Calculated properties

Q: What does r2SCAN give for CaPdZn$_2$Si (Imm2)?
A: The bulk elastic modulus is 83 GPa.

Q: What does Hartree-Fock give for Sr$_2$Ti$_2$SnO$_8$ (C2/m) (remark: doubtful: the cell is unstable against strain in DFT)?
A: The bulk elastic modulus is 138 GPa.

Task: estimate the r2SCAN result for Yb2O2Se (P-3m1).
Answer: bulk elastic modulus 108 GPa

Q: What does r2SCAN give for Eu$_2$Pd$_3$ (Immm)?
A: The bulk elastic modulus is 78 GPa.

Task: estimate the PET-MAD-S 1.6 (machine-learned potential) result for Sr$_4$N$_2$FBr (R$\bar{3}$m).
Answer: bulk elastic modulus 50 GPa

Task: estimate the r2SCAN result for Y$_6$Ir$_5$Ag (Immm).
Answer: bulk elastic modulus 126 GPa

Q: What does PET-OMat-S (machine-learned potential) give for CrPt$_4$ (P$\bar{1}$)?
A: The bulk elastic modulus is 210 GPa.

Task: estimate the r2SCAN result for Li$_6$Cu$_5$AuAs$_2$OCl$_2$ (P4/mmm).
Answer: bulk elastic modulus 52 GPa

Q: What does r2SCAN give for WNi2Zn (P4/mmm)?
A: The bulk elastic modulus is 215 GPa.

Task: estimate the r2SCAN result for Ca$_3$LaRh (C2/m).
Answer: bulk elastic modulus 25 GPa

Q: What does PBEsol give for WTi3N4 (Pmm2)?
A: The bulk elastic modulus is 303 GPa.

Q: What does r2SCAN give for ordered Ta$_{0.5}$Nb$_{0.5}$W (Fm$\bar{3}$m)?
A: The bulk elastic modulus is 251 GPa.